Computed values

With r²SCAN, we obtain for the (101) surface of LaCuSb2 in I4/mmm a surface energy of 0.8 J m-2.

Calculations on the (102) surface of Mn4Co5Ga in P4/mmm with r²SCAN yield a surface energy of 2.2 J m-2.

With r²SCAN, we obtain for the Sc3Ru2Al(1 0 1) surface in P4/mmm (t_film = 9.2 Å) a surface energy of 2.1 J m-2.

Calculations on the ScInS3(0 1 0) surface in Cmc21 with r²SCAN yield a surface energy of 0.0 J m-2.

With r²SCAN, we obtain for the CaHf2ZrN4(10-10) surface in P63/mmc a surface energy of 1.8 J m-2.

Calculations on the Pr3Rh7Pd2(01-12) surface in R-3m with r²SCAN yield a surface energy of 1.7 J m-2.

With r²SCAN, we obtain for the NdTh8(0 0 1) surface in I4/mmm a surface energy of 1.1 J m-2.

With r²SCAN, we obtain for the NdScSi(0 0 1) surface in I4/mmm a surface energy of 0.8 J m-2.

With HSEsol, we obtain for the NiAlGe(1 1 0) surface in F-43m (t_film = 9.9 Å) (remark: doubtful: it includes the strain energy of another functional's geometry) a surface energy of 1.7 J m-2.

Calculations on the Sc4Al2O(0 0 1) surface in I4/mmm with r²SCAN yield a surface energy of 0.8 J m-2.

With r²SCAN, we obtain for the MgSc8(SH)6Se2S8(0 1 0) surface in C2 a surface energy of 0.5 J m-2.

With r²SCAN, we obtain for the orthorhombic WB(1 3 0) surface a surface energy of 2.5 J m-2.